TaSi2 on InGaP2(110)
functional: r2SCAN with HSE06 band edges
remark: this method failed a lab check: a barrier's change between two contacts on one III–V crystal; this method failed a lab check: a barrier's change between two nitrides or other such compounds on Si or Ge
electron Schottky barrier: 0.86 eV
hole Schottky barrier: 0.88 eV

Mn2FeSn (F-43m)
functional: DFT-PBEsol
remark: doubtful
minimum optical phonon frequency ω_min at the Γ point (imaginary modes negative): 200.2 cm-1

Ba5NiCu4 (Cmcm)
functional: DFT-r2SCAN
computed band-gap energy: 0.00 eV

Ru3CuAl4 (P4/mmm)
functional: DFT-PBEsol
minimum optical phonon frequency ω_min at the Γ point (imaginary modes negative): 110.6 cm-1
ρph(300 K) in the ab plane: 8.322 μΩ-cm
phonon-limited resistivity along the c axis at 300 K: 18.21 μΩ-cm
total EPC strength λ: 0.197
mean free path of electrons at 300 K: 14.14 nm

SrAl2O4 (P63), at 300 K
functional: DFT-r2SCAN
lattice thermal conductivity: 1.6 W/mK
lattice thermal conductivity κ_pure of isotopically pure material: 1.6 W/mK
lattice thermal conductivity including grain-boundary scattering (100 nm grains): 1.5 W/mK
phonon thermal diffusivity Dph: 0.75 mm²/s
CV: 2.11 MJ/(m³ K)
anharmonic linewidth/frequency (heat-capacity-weighted, %): 3.5

Cs2KInSb2 (Ibam)
functional: r2SCAN+rVV10
Sb-site Vzz: -26.1 ×10²¹ V/m²
(Vxx − Vyy)/Vzz at the Sb site: 0.16
Sb NQCC (absolute value): 342 MHz
max. NQR freq. (Sb): 102 MHz

C10H15N5O4 (P2_1)
functional: r2SCAN+rVV10
formation energy from the elements: -0.33 eV/atom

AlCrGeO6 (P4_2nm), for T = 300 K
functional: r2SCAN+U
cutoff frequency for 50% of the phonon heat transport in 100 nm grains: 135 cm-1
cutoff frequency for 90% of the phonon heat transport in 100 nm grains: 340 cm-1